| Crystal | Symmetry | Method | Volume of the conventional unit cell (hexagonal axes, 30 atoms) [Å³] |
|---|---|---|---|
| rhombohedral yttria | R-3c, no. 167 | GGA-PBE | 443.0 |